According to r²SCAN+rVV10, Al₃SbO₆ (space group Cmc2₁, no. 36) has a calculated density of 4.29 g/cm3, a formation energy with respect to competing phases of 26 meV/atom and a cohesive energy Ec of 5.98 eV/atom. According to r²SCAN+rVV10 shifted to the HSE06 gap, TlScSe₄ (space group P4/nbm, no. 125) has a refractive index n (λ → ∞) of 3.12, an optical dielectric constant of 9.72, a refractive index at 589 nm of 3.87, a long-wavelength refractive-index anisotropy of 0.467, a double refraction for 589 nm light of 0.673 and an energy at which direct absorption first reaches 1 per micrometre of 2.03 eV. According to DFT (r2SCAN), Na₂IrCuH₆ (space group P3̄m1, no. 164) has an energy above the ground-state hull of 38 meV/atom, a cohesive energy Ec of 3.03 eV/atom, a calculated density of 4.51 g/cm3 and a DFT+SOC formation energy of -0.308 eV/atom. According to r²SCAN+SOC, Mo₃As (space group Pm3̄n, no. 223) (remark: doubtful) has a D(E) averaged from about 0.2 eV below to about 0.2 eV above EF of 0.625 states/eV per atom. According to DFT (r2SCAN), Y2Ni2Au (space group P4/mbm) has a colour parameter L* of 81, a CIELAB a* of 0.00, a CIE b* of 2 and a CIE 1976 a,b chroma of 2. According to DFT (r2SCAN), Mg₂NiGa₈ (space group P4/mmm, no. 123) has a calculated Eg of 0.00 eV. According to PET-MAD-S 1.6 (machine-learned potential), GeSi₉C₂ (space group Pmm2, no. 25) (+0.8% uniaxial deformation along [100]) has a lowest optical-branch frequency at the BZ center (negative for an imaginary mode) of 87.96 1/cm. At the DFT (r2SCAN) level, AgAsSe₂ (space group P4mm, no. 99) shows a barycentre of the filled part of the Se 4p band referenced to the Fermi energy of -3.28 eV. According to PBEsol+SOC, Co3Ni (space group P-6m2) (+1% biaxial strain in the (0001) plane) has a D(E) averaged from about 0.2 eV below to about 0.2 eV above EF of 0.984 states/eV per atom, a maximum local spin moment of 1.641 Bohr magnetons and a largest single-atom μ_orb (magnitude) of 0.073 Bohr magnetons. According to HSE06 + SOC, conduction-band electrons in BaLaAuTe₂Se (space group Cmcm, no. 63) has a max. power factor/τ (Seebeck magnitude ≥ 100 μV/K, T = 300 K) of 3.9 ×10¹⁰ W/(m K² s) and a max. power factor/τ (Seebeck magnitude ≥ 100 μV/K, T = 600 K) of 15 ×10¹⁰ W/(m K² s). At the SevenNet-0 (machine-learned potential) level, Hf₃Ta₂C₃N₂ (space group I4/mmm, no. 139) (remark: without LO-TO splitting) shows a highest optical phonon frequency at Γ of 622 1/cm. According to r²SCAN+U+rVV10, Fr₄CoO₄ (space group C2/m, no. 12) has an energy above the ground-state hull of 74 meV/atom, a calculated density of 7.67 g/cm3 and a DFT+SOC formation energy of -1.266 eV/atom.